First-principles data

Formula, Space group, Theory, Result
Cs2BaClI3, Immm, r2SCAN0, unit cell volume (Z = 2) 782.9 Å³
Sc₄CoAl, F4̄3m, r2SCAN meta-GGA, unit cell volume (Z = 16) 1915 Å³
In₄Te₂SeS, P3m1, PET-OMat-S+D3(BJ) (machine-learned potential), volume of the unit cell 252.1 Å³; number of formula units Z 1
ordered Ga₀.₇₅Al₀.₂₅P₀.₅As₀.₅, Fmm2, r2SCANh, unit-cell volume 684.4 Å³; number of atoms in the cell 32; volume per atom 21.39 Å³
TaCoNiAl5, Pmm2, HSE06 hybrid DFT, unit cell volume (Z = 1) 110.6 Å³
Rh₃PtAl₄, Pmmm, DFT-LDA, unit cell volume (8 atoms) 105.8 Å³; volume per atom 13.23 Å³
BeNi, Pm3̄m, r2SCAN meta-GGA, unit-cell volume 17.38 Å³; number of formula units Z 1; volume per atom 8.688 Å³
BeAl4As4Te, Imm2, r2SCAN meta-GGA, volume of the conventional unit cell (Z = 2) 456.8 Å³
SrCu₂Al₃, P6/mmm, DFT (PBEsol), volume of the conventional unit cell 105.7 Å³; number of atoms in the cell 6
HfPSe, Immm, DFT (PBEsol), volume of the unit cell (Z = 4) 219.7 Å³
zinc tellurite (ZnTeO₃), P6₃, r2SCAN meta-GGA, unit cell volume (Z = 2) 147.8 Å³
SrMg₂Zn₂, I4/mmm, r2SCAN meta-GGA, unit cell volume (Z = 2) 240.1 Å³